Computed values

1. alpha-Bi₂Mg₃ (space group P3̄m1, No. 164): B3LYP (remark: from a calculation that gave no moduli) elastic constant C11 64.0 GPa, elastic constant C12 32.0 GPa, elastic constant C13 16.2 GPa, elastic constant C33 70.6 GPa, elastic constant C44 5.3 GPa, elastic constant C66 16.0 GPa
2. Hf₂N (space group P3̄m1, No. 164): PBEsol + spin-orbit coupling phonon energy at 50% accumulation of the 77 K electrical resistivity 14 meV
3. Mg₄Se₂SnTe₃ (space group R3m, No. 160), (0001) biaxial strain, ε = -1%: r2SCAN+rVV10 energy difference ΔE with respect to the unstrained lattice 1.634 meV/atom, mean in-plane normal stress in the tension-positive convention -1.068 GPa
4. MgSn₄Te₅ (space group R3̄m, No. 166), evaluated at temperature T = 300 K: r2SCAN+rVV10 (remark: These force constants put the top of the spectrum at 202 cm⁻¹, where frozen waves give 222, so the fit is doubtful) intragrain lattice thermal conductivity along a for a grain size of 100 nm 0.94 W/m·K, b-axis lattice thermal conductivity of a single 100 nm grain 0.94 W/m·K, phonon thermal conductivity in the c direction inside one 100 nm grain 0.86 W/m·K